Simulation summary

| crystal | space group | method | result |
|---|---|---|---|
| orthorhombic SrIn2Se2S2 | Cccm | r2SCAN+rVV10 | rms atomic displacement of strontium per Cartesian direction at 298 K 0.118 Å; rms atomic displacement of indium per Cartesian direction at 298 K 0.116 Å; rms atomic displacement of selenium per Cartesian direction at 298 K 0.114 Å; rms atomic displacement of sulfur per Cartesian direction at 298 K 0.112 Å |
| triclinic CsSbO(OH)4 | P-1 | DFT (r2SCAN) | rms atomic displacement of cesium per Cartesian direction at 298 K 0.147 Å; rms atomic displacement of antimony per Cartesian direction at 298 K 0.118 Å; rms atomic displacement of oxygen per Cartesian direction at 298 K 0.147 Å; rms atomic displacement of hydrogen per Cartesian direction at 298 K 0.183 Å |